Computed values

Q: What does r2SCAN give for the (0001) surface of La5RuPb3 (P63/mcm) (ending in La3Pb3 over La2Ru and, on the other side, ending in La2Ru over La3Pb3)?
A: The surface energy γ̄ (mean of top and bottom surfaces) is 0.80 J m⁻² and the average tensile surface stress (τ_11 + τ_22)/2 is 0.1 N/m.

Q: What does r2SCAN give for the (001) facet of BLaMn2Si2 (P4/mmm) (Si termination above Mn2B and, on the other side, La termination above Si)?
A: The surface energy γ̄ (mean of top and bottom surfaces) is 1.51 J m⁻² and the average tensile surface stress (τ_11 + τ_22)/2 is 1.0 N/m.

Task: estimate the r2SCAN result for the (001) surface of CoNi3Si4 (Pm) (ending in Si over Ni and, on the other side, ending in Si over Ni, Ni, Si, Si and Co).
Answer: surface energy γ̄ (mean of top and bottom surfaces) 2.04 J m⁻² and average tensile surface stress (τ_11 + τ_22)/2 -0.7 N/m

Q: What does r2SCAN give for the (111) facet of Cr3Pt (Pm-3n) (3 Cr termination above Pt and, on the other side, Pt termination above 3 Cr)?
A: The surface energy γ̄ (mean of top and bottom surfaces) is 2.11 J m⁻² and the average tensile surface stress (τ_11 + τ_22)/2 is 0.1 N/m.

Task: estimate the r2SCAN result for the (110) surface of PtCu3 (Pm-3m) (ending in PtCu over 2 Cu and, on the other side, ending in 2 Cu over PtCu).
Answer: surface energy γ̄ (mean of top and bottom surfaces) 1.92 J m⁻² and average tensile surface stress (τ_11 + τ_22)/2 1.4 N/m

Task: estimate the r2SCAN result for the (001) facet of B2MoNiW (Imm2) (Mo termination above W and, on the other side, NiB2 termination above W).
Answer: surface energy γ̄ (mean of top and bottom surfaces) 3.66 J m⁻² and average tensile surface stress (τ_11 + τ_22)/2 3.4 N/m

Task: estimate the r2SCAN result for the (11-20) facet of RhSc6Te2 (P-62m) (2 Sc termination above RhTe2 and, on the other side, Sc termination above 2 Sc).
Answer: surface energy γ̄ (mean of top and bottom surfaces) 0.95 J m⁻² and average tensile surface stress (τ_11 + τ_22)/2 0.5 N/m

Q: What does r2SCAN+U give for the (100) facet of O32TaTi15 (P-4m2) (Ti4O8 termination above Ti4O8 and Ti3TaO8 and, on the other side, Ti4O8 termination above Ti3TaO8)?
A: The surface energy γ̄ (mean of top and bottom surfaces) is 0.91 J m⁻² and the average tensile surface stress (τ_11 + τ_22)/2 is 2.1 N/m.

Q: What does r2SCAN give for the (0001) surface of Zr5Si3N (P63/mcm) (ending in Zr2N over Zr3Si3 and, on the other side, ending in Zr3Si3 over Zr2N)?
A: The surface energy γ̄ (mean of top and bottom surfaces) is 2.04 J m⁻² and the average tensile surface stress (τ_11 + τ_22)/2 is 1.0 N/m.

Q: What does r2SCAN give for the (100) facet of Co3Ge4 (C2/m) (Ge termination above Co)?
A: The surface energy γ̄ (mean of top and bottom surfaces) is 1.42 J m⁻² and the average tensile surface stress (τ_11 + τ_22)/2 is 0.5 N/m.

Q: What does r2SCAN give for the (0001) facet of Ru3Ta (P-6m2) (Ru termination above Ru and Ta and, on the other side, Ru termination above Ta)?
A: The surface energy γ̄ (mean of top and bottom surfaces) is 2.56 J m⁻² and the average tensile surface stress (τ_11 + τ_22)/2 is 0.6 N/m.

Task: estimate the r2SCAN result for the (100) facet of clathrate-I Au3Ba4Si20 (2 Si termination above 4 Si and, on the other side, 2 Si termination above BaAu and 4 Si).
Answer: surface energy γ̄ (mean of top and bottom surfaces) 1.11 J m⁻² and average tensile surface stress (τ_11 + τ_22)/2 -0.1 N/m